First-principles data

Q: What does r2SCAN+D4 give for SbOI [Pnma]?
A: The ΔEf is -0.93 eV/atom.

Q: What does RPBE give for trigonal TiTaN [P3m1]?
A: The ΔEf is -1.01 eV/atom.

Q: What does r2SCAN meta-GGA give for monoclinic Mn4Co2GaSi [C2]?
A: The ΔEf is -0.19 eV/atom.

Q: What does r2SCAN+D4 give for monoclinic S7O [P2_1]?
A: The ΔEf is -0.13 eV/atom.

Task: estimate the r2SCAN meta-GGA result for cubic TiSnF6 [Fm-3m].
Answer: ΔEf -3.16 eV/atom

Q: What does r2SCAN meta-GGA give for CaNpF6 [P21/m]?
A: The ΔEf is -4.12 eV/atom.

Task: estimate the r2SCAN meta-GGA result for tetragonal LiPdS [P4/nmm].
Answer: ΔEf -0.63 eV/atom

Q: What does r2SCAN+rVV10 give for In2Sn17 [P1]?
A: The ΔEf is 0.08 eV/atom.

Task: estimate the r2SCAN meta-GGA result for tetragonal ReO3 [I4_1/amd].
Answer: ΔEf -1.44 eV/atom
Experimentally, ReO3 (cubic, Pm-3m) has a formation enthalpy of -611 kJ/mol (298 K).

Q: What does r2SCAN meta-GGA give for monoclinic Sr2OsO5 [C2/c]?
A: The ΔEf is -2.12 eV/atom.

Q: What does AM05 give for trigonal CdZn2S3 [P3m1]?
A: The ΔEf is -0.62 eV/atom.

Q: What does r2SCAN+rVV10 give for Cs4Ge2ICl7 [Cm]?
A: The ΔEf is -1.69 eV/atom.

Q: What does r2SCAN meta-GGA give for Sr2Ge2TeO9 [I222]?
A: The ΔEf is -2.08 eV/atom.

Q: What does r2SCAN meta-GGA give for spinel Fe2GeO4?
A: The ΔEf is -1.54 eV/atom.

Task: estimate the optB88-vdW result for orthorhombic SrCaZnN2 [Cmcm] (remark: doubtful: it includes the strain energy of another functional's geometry).
Answer: ΔEf -0.82 eV/atom

Task: estimate the HSE06 hybrid DFT result for tetragonal Cu4SiS4 [I-42m].
Answer: ΔEf -0.34 eV/atom

Task: estimate the r2SCAN+rVV10 result for cubic MgCr2Te4 [Fd-3m].
Answer: ΔEf -0.60 eV/atom

Q: What does r2SCAN+rVV10 give for K2CrCl4 [P21/c]?
A: The ΔEf is -1.95 eV/atom.
When K2CrCl4 (phase not stated) is measured, the formation enthalpy is -303.6 kcal/mol.

Task: estimate the DFT-LDA result for orthorhombic GeSi3 [Fmm2].
Answer: ΔEf 0.13 eV/atom

Q: What does r2SCAN meta-GGA give for rhombohedral Na3Pt3Sb2 [R-3m]?
A: The ΔEf is -0.48 eV/atom.

Task: estimate the r2SCAN meta-GGA result for tetragonal SrCaPb2S4 [P4/nmm].
Answer: ΔEf -1.55 eV/atom

Q: What does PBEsol+D3 give for InAl2P2As [I-4m2]?
A: The ΔEf is -0.40 eV/atom.

Task: estimate the HSE06 hybrid DFT result for rhombohedral KY(SO4)2 [R32].
Answer: ΔEf -2.17 eV/atom

Task: estimate the r2SCAN+rVV10 result for monoclinic HgIn2S4 [P2_1/m].
Answer: ΔEf -0.60 eV/atom